Simulation summary

* cubic Ni3Sb4Zr3 (I-43d, cubic), calculated at 600 K: r2SCAN cubic force at classical thermal amplitudes (% of harmonic) 23, percentage contribution of four-phonon processes to the scattering of heat-carrying phonons 9, percentage of κ_lat carried by phonon coherences 16
* tetragonal AlAuSe2 (P42/m, tetragonal), calculated at 600 K: r2SCAN+rVV10 cubic force at classical thermal amplitudes (% of harmonic) 29, percentage contribution of four-phonon processes to the scattering of heat-carrying phonons 16, percentage of κ_lat carried by phonon coherences 9